Simulation summary

According to r2SCAN+rVV10, C10H6CuN4O4 [P2_1/c, No. 14] has a ΔHf of -0.3 eV atom⁻¹. According to r2SCAN+U+rVV10, Co5MnO12 [C2/m] has an asymptotic Curie temperature of -9.2 K. At the DFT-r2SCAN level, CaGeO5Si [C2/c, No. 15] (600 K) shows an a-axis lattice thermal conductivity of 3.5 W m⁻¹ K⁻¹, a b-direction phonon thermal conductivity kph of 4.1 W m⁻¹ K⁻¹ and a lattice thermal conductivity along the c axis of 3.6 W m⁻¹ K⁻¹. At the DFT-r2SCAN level, Y3Pt3InSn2 [Amm2] shows a Pt–Sn nearest-neighbor distance of 2.76 Å, a Pt–In nearest-neighbor distance of 2.81 Å and an Y–Pt nearest-neighbor distance of 3.01 Å. According to DFT-r2SCAN, AgNaSe3Zr [P2_1/m, No. 11] has a mean Bader charge on sodium atoms of 0.88 e, a mean Bader charge on silver atoms of 0.14 e, a mean Bader charge on zirconium atoms of 2.04 e and a mean Bader charge on selenium atoms of -1.02 e. According to DFT-r2SCAN, the (211) surface of Cu2ScO4 [I41/a] (ending in O over ScO) has a WF of 5.2 eV. According to DFT-r2SCAN, CNSe2Y4 [P2/m, No. 10] has a stiffness matrix element C11 of 203 GPa, a stiffness matrix element C12 of 62.0 GPa, a stiffness matrix element C13 of 62.6 GPa, a stiffness matrix element C22 of 204 GPa, a stiffness matrix element C23 of 63.4 GPa and a stiffness matrix element C33 of 203 GPa. At the DFT-HSE06 level, Cs2NbI5Br [I4mm] shows a magnitude of the largest Nb magnetic moment within atomic spheres of 0.69 μB. According to r2SCAN+rVV10, B2CoFeLa(100) surface [I-4m2, No. 119] (t_film = 5.4 Å) has a D(E) averaged from about 0.2 eV below to about 0.2 eV above EF of 0.664 states/eV per atom. At the DFT-r2SCAN level, Al2CoPd [P4/mmm, No. 123] shows a real dielectric function ε1(633 nm) of 0.43 and an Im(ε) at 633 nm of 7.5. According to DFT-PBEsol, YRbO2 [R-3m] has an atomic volume of 19 Å³/atom. At the DFT-r2SCAN level, Ca11InP9 [Iba2, No. 45] shows an effective mass of electrons of 1.70 mₑ. At the DFT-r2SCAN level, AgLaMg4 [P-62m, No. 189] shows a ΔHf of -0.2 eV atom⁻¹. At the DFT-r2SCAN level, Cd3Hg2SeTe4 [R3m] (remark: without LO-TO splitting) shows a highest optical phonon frequency at Γ of 179 cm-1. At the DFT-r2SCAN level, Fe5V3 [Im-3m, No. 229] shows an atomic volume of 12 Å³/atom. At the r2SCAN+rVV10 level, MnCr2O8 [P-3] (spins parallel) shows a highest spin moment of any atom of 2.694 μB. According to DFT-r2SCAN, a self-trapped electron in Hf2RhIrAs2 [Pm] (remark: no self-trapped carrier was found) has a trapping energy E_trap of 0.00 eV. According to DFT-PBEsol, Sm2BeO4 [Pna21] has a G-modulus of 75 GPa and a Young's modulus of elasticity of 190 GPa. According to DFT-r2SCAN, Cu3ScY2 [P4/mmm, No. 123] (remark: metallic, and in good metals electrons carry most of the heat) has a Pugh's ductility index (B/G) of 2.07, a P-wave velocity VP of 4.75 km s⁻¹, a transverse acoustic velocity of 2.58 km s⁻¹, a Debye velocity of 2.88 km s⁻¹, a Debye temperature (ΘD) of 319 K and an amorphous limit of the lattice thermal conductivity of 0.76 W m⁻¹ K⁻¹. At the DFT-r2SCAN level, Ir2MgSc4 [R-3m, No. 166] (remark: metallic, and in good metals electrons carry most of the heat) shows a Pugh's ductility index (B/G) of 5.03, a P-wave velocity VP of 4.38 km s⁻¹, a transverse acoustic velocity of 1.73 km s⁻¹, a Debye velocity of 1.97 km s⁻¹, a Debye temperature (ΘD) of 216 K and an amorphous limit of the lattice thermal conductivity of 0.60 W m⁻¹ K⁻¹. According to DFT-r2SCAN, GaVO4 [Fd-3m] has an atomic volume of 11 Å³/atom. At the r2SCAN+rVV10 with HSE06 band edges level, Cmcm TiSi2(010) on Fd-3m Ge(100) (remark: this method failed a lab check: a barrier's change between two metals on one substrate) shows an electron barrier height of 0.54 eV and a hole barrier height of 0.13 eV. According to DFT-r2SCAN, MgGaAs [C2] has an electric field gradient (EFG) Vzz at magnesium nuclei of 1.24 ×10²¹ V/m², a η of the EFG at Mg of 0.81, a size of the Mg NMR quadrupolar coupling CQ of 5.96 MHz, a highest Mg NQR frequency of 1.63 MHz, an electric field gradient (EFG) Vzz at gallium nuclei of -12.2 ×10²¹ V/m² and a η of the EFG at Ga of 0.61. According to DFT-r2SCAN, Mg7Mn5O16V4 [P-4m2, No. 115] has a magnetization M of 0.0 μ_B/atom.